NbTa in Cmmm / MACE-MPA-0 (machine-learned potential) / unit-cell volume: 73.27 Å³ / number of formula units Z: 2
AlCoCuIr in F-43m / MACE-MPA-0 (machine-learned potential) / unit-cell volume (16 atoms): 204.3 Å³
ZrPt2Se3Te3 in P3m1 / r²SCAN+D3(BJ) / unit-cell volume (Z = 1): 219.3 Å³
Pb3S2Se in I4/mmm / r²SCAN / unit-cell volume (Z = 2): 328.7 Å³
MnCoRuSn in F-43m / r²SCAN / unit-cell volume (16 atoms): 232.0 Å³
GaNiYb in Pnma / r²SCAN / unit-cell volume: 208.7 Å³ / number of atoms in the cell: 12
Ca2Ge in Fm-3m / r²SCAN+D3(BJ) / unit-cell volume: 363.9 Å³ / number of formula units Z: 4
InN3SiSn in Cc / r²SCAN+rVV10 / unit-cell volume (24 atoms): 304.8 Å³
HfSi8Ti2V in Pm / PET-OMAD-S (machine-learned potential) / unit-cell volume (12 atoms): 169.7 Å³ / volume per atom: 14.14 Å³
Al3GaP7Sc3 in R3m / PBEsol / unit-cell volume (hexagonal axes, Z = 3): 940.0 Å³ / volume per atom: 22.38 Å³
SrCa2O3 in P-3m1 / r²SCAN / unit-cell volume: 89.22 Å³ / number of formula units Z: 1 / volume per atom: 14.87 Å³
AsTeZr in Immm / r²SCAN+rVV10 / unit-cell volume (12 atoms): 273.0 Å³
Al8P2As3Sb3 in P3m1 / PBE / unit-cell volume: 403.2 Å³ / number of atoms in the cell: 16
HfN2Zr in P-6m2 / SCAN / unit-cell volume: 46.77 Å³ / number of formula units Z: 1
CrSn2 in P6222 / PET-OMat-S (machine-learned potential) / unit-cell volume: 200.5 Å³ / number of atoms in the cell: 9
AgAuBe68 in P3 / r²SCAN / unit-cell volume (70 atoms): 578.9 Å³